First-principles data

When orthorhombic FeLi3O4 (space group Cmmm, no. 65) is calculated with r2SCAN+U, the density is 3.61 g/cm³ and the states at Fermi level is 0.142 per eV per atom.
When orthorhombic CuRbSb2Te4 (space group Cmcm, no. 63) is calculated with r2SCAN, the density is 5.67 g/cm³, the energy above competing phases is 37 meV/atom and the cohesive energy is 2.68 eV/atom.
When cubic dicalcium stannide is calculated with r2SCAN, the density is 3.08 g/cm³, the energy above competing phases is 12 meV/atom and the cohesive energy is 3.23 eV/atom. Experiment gives Ca2Sn (Pnma) a density of 3.47 g/cm³ (single crystal, 273 K).
We ran r2SCAN+U on monoclinic CrFe4Ba3O12 (space group C2, no. 5) and found that its density is 4.47 g/cm³.
We ran r2SCAN+rVV10 on monoclinic GdAgNa2Br6 (space group C2, no. 5) and found that its density is 4.44 g/cm³, its energy above competing phases is 21 meV/atom and its cohesive energy is 3.50 eV/atom.
When orthorhombic In3IrMgLa (space group Cmcm, no. 63) is calculated with r2SCAN, the density is 8.14 g/cm³, the energy above competing phases is 37 meV/atom, the cohesive energy is 3.84 eV/atom and the states at Fermi level is 0.41 per eV per atom.
When tetragonal WCrAlO6 (space group P42nm, no. 102) is calculated with r2SCAN+U, the density is 6.62 g/cm³ and the energy above competing phases is 2 meV/atom.
We ran PBE on TiNbS2 (space group P-3m1) and found that its density is 5.59 g/cm³, its energy above competing phases is 37 meV/atom, its cohesive energy is 5.81 eV/atom and its states at Fermi level is 0.59 per eV per atom.
We ran r2SCAN+U on Mg4MnO5 (space group R-3m) and found that its density is 4.00 g/cm³ and its energy above competing phases is 11 meV/atom.
We ran PBE on spinel zinc thiochromite (space group Fd-3m, no. 227) and found that its density is 3.94 g/cm³, its energy above competing phases is -19 meV/atom and its cohesive energy is 3.86 eV/atom. Measurements on ZnCr2S4 (Fd-3m) find a density of 4.04 g/cm³ (kalininite).
We ran r2SCAN+rVV10 on rhombohedral BaMnB2O6 (space group R-3, no. 148) and found that its density is 4.44 g/cm³, its energy above competing phases is 45 meV/atom and its cohesive energy is 6.20 eV/atom.
We ran r2SCAN on orthorhombic ReEuB4 (space group Cmmm, no. 65) and found that its density is 9.88 g/cm³, its energy above competing phases is -11 meV/atom, its cohesive energy is 6.22 eV/atom and its states at Fermi level is 0.38 per eV per atom.
We ran r2SCAN+rVV10 on monoclinic rubidium germanium trichloride (space group Pc, no. 7) and found that its density is 2.93 g/cm³, its energy above competing phases is 20 meV/atom and its cohesive energy is 3.31 eV/atom.
We ran r2SCAN on Ti2InB2 (space group P-6m2) and found that its density is 5.98 g/cm³, its cohesive energy is 5.63 eV/atom and its states at Fermi level is 0.27 per eV per atom.
When NaEuAu2 (space group Amm2) is calculated with r2SCAN, the density is 9.24 g/cm³, the energy above competing phases is 21 meV/atom, the cohesive energy is 3.14 eV/atom and the states at Fermi level is 0.46 per eV per atom.
We ran r2SCAN on cubic InMnLi2 (space group F-43m, no. 216) and found that its density is 4.36 g/cm³, its cohesive energy is 2.40 eV/atom and its states at Fermi level is 0.181 per eV per atom.
We ran r2SCAN+rVV10 on orthorhombic Ga2BaTe4 (space group C222, no. 21) and found that its density is 5.22 g/cm³ and its cohesive energy is 3.44 eV/atom.
We ran r2SCAN on rhombohedral Ni2RbS3 (space group R-3m, no. 166) and found that its density is 3.88 g/cm³, its energy above competing phases is 13 meV/atom and its cohesive energy is 3.91 eV/atom.
When orthorhombic AlCuTi (space group Cmcm, no. 63) is calculated with r2SCAN, the density is 5.31 g/cm³, the energy above competing phases is -31 meV/atom, the cohesive energy is 4.46 eV/atom and the states at Fermi level is 0.45 per eV per atom.
We ran PBEsol on monoclinic Sn3SrBa3Si (space group Cm, no. 8) and found that its density is 5.22 g/cm³ and its states at Fermi level is 0.37 per eV per atom.
When tetragonal Be2WB2 (space group I4/mmm, no. 139) is calculated with r2SCAN, the density is 8.99 g/cm³, the cohesive energy is 5.74 eV/atom and the states at Fermi level is 0.20 per eV per atom.
When monoclinic disilver telluride (space group P21/m, no. 11) is calculated with PBE, the density is 3.62 g/cm³, the energy above competing phases is 85 meV/atom and the cohesive energy is 2.46 eV/atom. When Ag2Te (P21/m) is measured, the density is 8.5 g/cm³ (monoclinic). When Ag2Te (P21/c) is measured, the cohesive energy is 2.82 eV per atom (heats of formation).
We ran r2SCAN+rVV10 on hexagonal BiNa6H2Br (space group P63/mmc, no. 194) and found that its density is 3.37 g/cm³, its energy above competing phases is 40 meV/atom and its cohesive energy is 2.19 eV/atom.
When orthorhombic MgKN (space group Cmce, no. 64) is calculated with r2SCAN, the density is 2.15 g/cm³ and the cohesive energy is 2.74 eV/atom.
We ran r2SCAN+rVV10 on Ba2AsCl (space group I41/amd) and found that its density is 4.47 g/cm³, its energy above competing phases is -16 meV/atom and its cohesive energy is 4.24 eV/atom.
When tetragonal LuHBr (space group P4/nmm, no. 129) is calculated with r2SCAN+rVV10, the density is 8.00 g/cm³, the energy above competing phases is 263 meV/atom, the cohesive energy is 3.90 eV/atom and the states at Fermi level is 0.48 per eV per atom.
We ran HSE06 on Zn3FeSe3S (space group Pmm2) and found that its density is 4.80 g/cm³.
We ran r2SCAN+rVV10 on monoclinic barium hexathiodiphosphate(IV) (space group P21/c, no. 14) and found that its density is 3.44 g/cm³, its energy above competing phases is -64 meV/atom and its cohesive energy is 4.40 eV/atom.
We ran r2SCAN+U on monoclinic NbMn2Li3O6 (space group C2/m, no. 12) and found that its density is 4.38 g/cm³ and its energy above competing phases is 52 meV/atom.
When tetragonal Al3AuGd (space group I4mm, no. 107) is calculated with r2SCAN, the density is 7.36 g/cm³, the energy above competing phases is -39 meV/atom, the cohesive energy is 4.29 eV/atom and the states at Fermi level is 0.23 per eV per atom.
We ran r2SCAN+rVV10 on orthorhombic Sn2PO4I (space group Ama2, no. 40) and found that its density is 4.70 g/cm³, its energy above competing phases is 2 meV/atom and its cohesive energy is 4.66 eV/atom.
When hexagonal HgRb6Se4 (space group P63mc, no. 186) is calculated with r2SCAN+rVV10, the density is 4.23 g/cm³, the energy above competing phases is -34 meV/atom and the cohesive energy is 2.68 eV/atom. As measured, it has a density of 4.192 g/cm³ (hexagonal, X-ray density).